- Y2N in P-3m1, #164: HSE06 volume of the unit cell 63.30 Å³, number of formula units Z 1
- Ba2In3Ge in R-3m, #166: PET-MAD-S 1.6 (machine-learned potential) unit cell volume (hexagonal axes) 534.2 Å³, number of formula units Z 3
- Y2SnSe4 in Pnma, #62: r2SCAN+rVV10 unit cell volume 770.6 Å³, number of formula units Z 4, volume per atom 27.52 Å³
- ZrTi2N3 in I4/mmm: PBEsol volume of the unit cell 123.4 Å³, number of atoms in the cell 12
- PbLaO2Cl in I4mm, #107: r2SCAN+rVV10 unit cell volume (Z = 2) 202.5 Å³
- ferroelectric LiNbO3 in R3c, #161: r2SCAN+rVV10 unit cell volume (hexagonal axes) 313.8 Å³, number of formula units Z 6
- Mg3PtZn3Ge2 in P-62m: r2SCAN+rVV10 conventional cell volume (Z = 1) 152.9 Å³
- YSc2InN4 in Cmme, #67: PET-MAD-S 1.6+D3(BJ) (machine-learned potential) volume of the unit cell (Z = 4) 396.5 Å³
- MoW3Pt8 in Immm, #71: PET-OMat-S (machine-learned potential) volume of the unit cell 374.9 Å³, number of formula units Z 2
- Hf2TiO6 in P-3m1, #164: PBE cell volume 93.70 Å³, number of atoms in the cell 9
- UO3 in P212121, #19: PET-OMat-S (machine-learned potential) cell volume 220.2 Å³, number of formula units Z 4
- Ba2ThO4 in Pbam: r2SCAN+rVV10 volume of the conventional unit cell (Z = 2) 266.8 Å³
- SiSeS in Pccm, #49: HSE06+D3 unit cell volume (Z = 4) 336.1 Å³, volume per atom 28.01 Å³
- BaAuSn3 in I4mm, #107: r²SCAN volume of the unit cell 285.9 Å³, number of atoms in the cell 10, volume per atom 28.59 Å³
- 1T-TaSe2 in P-3m1, #164: rVV10 unit cell volume (Z = 1) 68.35 Å³, volume per atom 22.78 Å³
- BeCO3 in Ama2, #40: r2SCAN+rVV10 volume of the unit cell (20 atoms) 204.6 Å³, volume per atom 10.23 Å³
- BC8 Sn: GFN1-xTB (tight binding) unit cell volume (16 atoms) 479.6 Å³
- A-type Lu2O3 in P-3m1: CHGNet 0.3.0 (machine-learned potential) unit cell volume (5 atoms) 63.53 Å³
- ordered CuAl0.25Ga0.75O2 in P1, #1: MACE-MPA-0 (machine-learned potential) cell volume V 191.4 Å³, number of atoms in the cell 16, volume per atom 11.96 Å³
- Cu3AuIn8 in P422, #89: r²SCAN volume of the unit cell 242.4 Å³, number of atoms in the cell 12
- Rb3InTeI4 in R3m: r²SCAN cell volume V (hexagonal axes, 27 atoms) 1490 Å³
- FeHfNb2O8 in P2: PBE+U unit cell volume 145.8 Å³, number of atoms in the cell 12
- V3Cr2B2C3 in Cmmm, #65: r²SCAN unit-cell volume 173.2 Å³, number of atoms in the cell 20
- CdHg2Be2Te5 in R3m, #160: PBEsol conventional cell volume (hexagonal axes) 877.5 Å³, number of atoms in the cell 30
- TaIrRhZn in Imm2, #44: r²SCAN unit-cell volume 117.3 Å³, number of atoms in the cell 8
- Pb3TiO4 in Pm, #6: r2SCAN+U+rVV10 unit-cell volume 544.0 Å³, number of formula units Z 4, volume per atom 17.00 Å³
- GaAlSb2 in R3m: PET-OMAD-S+D3(BJ) (machine-learned potential) unit-cell volume (hexagonal axes) 334.3 Å³, number of atoms in the cell 12
- CdPH in Ama2, #40: r²SCAN conventional cell volume 221.6 Å³, number of formula units Z 4
- Ir5Si in Cmmm, #65: PET-OMat-S (machine-learned potential) unit-cell volume 170.4 Å³, number of formula units Z 2
- BaAl3Si in I4mm, #107: r²SCAN volume of the conventional unit cell 224.8 Å³, number of atoms in the cell 10
- RuCu8 in I4/mmm: N12 unit cell volume 213.7 Å³, number of formula units Z 2, volume per atom 11.87 Å³
- LaAgPt2Al2 in Cccm: r²SCAN unit cell volume 451.7 Å³, number of formula units Z 4, volume per atom 18.82 Å³